crystal & space group & theory & result \\
\hline
orthorhombic Mg4 Y1 Zn1 & Pmma & r2SCAN & 11 component of the elastic stiffness tensor in Voigt notation 59.0 GPa; 12 component of the elastic stiffness tensor in Voigt notation 50.7 GPa; 13 component of the elastic stiffness tensor in Voigt notation 24.2 GPa; 22 component of the elastic stiffness tensor in Voigt notation 63.3 GPa; 23 component of the elastic stiffness tensor in Voigt notation 30.7 GPa; 33 component of the elastic stiffness tensor in Voigt notation 92.6 GPa \\
WMo3Te2Se6 & P-6m2 & r2SCAN+rVV10 & 11 component of the elastic stiffness tensor in Voigt notation 176 GPa; 12 component of the elastic stiffness tensor in Voigt notation 41.1 GPa; 13 component of the elastic stiffness tensor in Voigt notation 11.4 GPa; 33 component of the elastic stiffness tensor in Voigt notation 47.4 GPa; 44 component of the elastic stiffness tensor in Voigt notation 16.2 GPa \\
Ti3W2MoB4 & Amm2 & r2SCAN & 11 component of the elastic stiffness tensor in Voigt notation 505 GPa; 12 component of the elastic stiffness tensor in Voigt notation 146 GPa; 13 component of the elastic stiffness tensor in Voigt notation 145 GPa; 22 component of the elastic stiffness tensor in Voigt notation 514 GPa; 23 component of the elastic stiffness tensor in Voigt notation 148 GPa; 33 component of the elastic stiffness tensor in Voigt notation 503 GPa \\
tetragonal In1 Rh1 Sn1 & I4/mmm & r2SCAN & 11 component of the elastic stiffness tensor in Voigt notation 153 GPa; 12 component of the elastic stiffness tensor in Voigt notation 66.0 GPa; 13 component of the elastic stiffness tensor in Voigt notation 70.8 GPa; 33 component of the elastic stiffness tensor in Voigt notation 176 GPa; 44 component of the elastic stiffness tensor in Voigt notation 49.9 GPa; 66 component of the elastic stiffness tensor in Voigt notation 37.3 GPa \\
monoclinic Ba1 Ge1 Se3 & C2/m & r2SCAN+rVV10 & 11 component of the elastic stiffness tensor in Voigt notation 33.3 GPa; 12 component of the elastic stiffness tensor in Voigt notation 20.2 GPa; 13 component of the elastic stiffness tensor in Voigt notation 27.7 GPa; 22 component of the elastic stiffness tensor in Voigt notation 71.0 GPa; 23 component of the elastic stiffness tensor in Voigt notation 25.0 GPa; 33 component of the elastic stiffness tensor in Voigt notation 43.2 GPa \\
monoclinic As2 Cu1 Sr2 & C2/m & r2SCAN+rVV10 & 11 component of the elastic stiffness tensor in Voigt notation 97.7 GPa; 12 component of the elastic stiffness tensor in Voigt notation 21.9 GPa; 13 component of the elastic stiffness tensor in Voigt notation 40.1 GPa; 22 component of the elastic stiffness tensor in Voigt notation 132 GPa; 23 component of the elastic stiffness tensor in Voigt notation 29.1 GPa; 33 component of the elastic stiffness tensor in Voigt notation 96.0 GPa \\
triclinic Nb5 Ta4 Ti2 & P-1 & r2SCAN & 11 component of the elastic stiffness tensor in Voigt notation 238 GPa; 12 component of the elastic stiffness tensor in Voigt notation 145 GPa; 13 component of the elastic stiffness tensor in Voigt notation 141 GPa; 22 component of the elastic stiffness tensor in Voigt notation 221 GPa; 23 component of the elastic stiffness tensor in Voigt notation 145 GPa; 33 component of the elastic stiffness tensor in Voigt notation 227 GPa \\
MnP-type PdSn & - & r2SCAN & 44 component of the elastic stiffness tensor in Voigt notation 44.3 GPa; 55 component of the elastic stiffness tensor in Voigt notation 72.5 GPa; 66 component of the elastic stiffness tensor in Voigt notation 77.7 GPa \\
cubic O1 Sc1 Y3 & Pm-3m & r2SCAN & 11 component of the elastic stiffness tensor in Voigt notation 93.8 GPa; 12 component of the elastic stiffness tensor in Voigt notation 51.8 GPa; 44 component of the elastic stiffness tensor in Voigt notation 54.9 GPa \\
hexagonal Al3 Fe1 Si2 Ti3 & P-62m & r2SCAN & 11 component of the elastic stiffness tensor in Voigt notation 225 GPa; 12 component of the elastic stiffness tensor in Voigt notation 91.0 GPa; 13 component of the elastic stiffness tensor in Voigt notation 86.8 GPa; 33 component of the elastic stiffness tensor in Voigt notation 211 GPa; 44 component of the elastic stiffness tensor in Voigt notation 109 GPa \\
Gd4RhCd & F-43m & r2SCAN & 11 component of the elastic stiffness tensor in Voigt notation 94.1 GPa; 12 component of the elastic stiffness tensor in Voigt notation 39.9 GPa; 44 component of the elastic stiffness tensor in Voigt notation 27.8 GPa \\
orthorhombic B2 In1 Zr2 & Cmmm & r2SCAN & 44 component of the elastic stiffness tensor in Voigt notation 96.6 GPa; 55 component of the elastic stiffness tensor in Voigt notation 140 GPa; 66 component of the elastic stiffness tensor in Voigt notation 101 GPa \\
TeSe2 & C2 & r2SCAN+rVV10 and r2SCAN & 11 component of the elastic stiffness tensor in Voigt notation 23.7 GPa; 12 component of the elastic stiffness tensor in Voigt notation 10.2 GPa; 13 component of the elastic stiffness tensor in Voigt notation 24.1 GPa; 22 component of the elastic stiffness tensor in Voigt notation 26.9 GPa; 23 component of the elastic stiffness tensor in Voigt notation 20.8 GPa; 33 component of the elastic stiffness tensor in Voigt notation 80.1 GPa \\
monoclinic Ge3 Se4 Sr1 & Pm & r2SCAN+rVV10 & 11 component of the elastic stiffness tensor in Voigt notation 54.9 GPa; 12 component of the elastic stiffness tensor in Voigt notation 36.2 GPa; 13 component of the elastic stiffness tensor in Voigt notation 20.0 GPa; 22 component of the elastic stiffness tensor in Voigt notation 81.6 GPa; 23 component of the elastic stiffness tensor in Voigt notation 16.6 GPa; 33 component of the elastic stiffness tensor in Voigt notation 66.5 GPa \\
tetragonal spinel Mn2TiO4 & - & r2SCAN+U & 11 component of the elastic stiffness tensor in Voigt notation 243 GPa; 12 component of the elastic stiffness tensor in Voigt notation 101 GPa; 13 component of the elastic stiffness tensor in Voigt notation 131 GPa; 33 component of the elastic stiffness tensor in Voigt notation 192 GPa; 44 component of the elastic stiffness tensor in Voigt notation 73.9 GPa; 66 component of the elastic stiffness tensor in Voigt notation 37.8 GPa \\
monoclinic Hf1 S1 Sb1 & C2/m & r2SCAN & 11 component of the elastic stiffness tensor in Voigt notation 144 GPa; 12 component of the elastic stiffness tensor in Voigt notation 54.6 GPa; 13 component of the elastic stiffness tensor in Voigt notation 9.8 GPa; 22 component of the elastic stiffness tensor in Voigt notation 69.0 GPa; 23 component of the elastic stiffness tensor in Voigt notation 35.4 GPa; 33 component of the elastic stiffness tensor in Voigt notation 40.6 GPa \\